Calculated properties

Formula  Symmetry  Method  Result
monoclinic ScY5Sb6  C2/m  r2SCAN+rVV10  shear modulus of elasticity 40.7 GPa; Young's modulus (Y) 101 GPa; Poisson ratio (ν) 0.25; mass density 5.85 g/cm3; B 66.3 GPa; universal anisotropy 1.1
monoclinic dithallium tritelluride  C2/c  r2SCAN+rVV10  CBM effective mass 0.22 m₀
Mg3HfRh4  R-3m  r²SCAN  absorption cross section per unit volume of a small sphere in water from 400 to 700 nm 20 μm²/μm³; absorption cross section per unit volume of a small sphere in water from 700 to 1350 nm 6.0 μm²/μm³
rhombohedral Cr3Al2NiS8  R3m  HSE  theoretical minimum direct energy gap 1.77 eV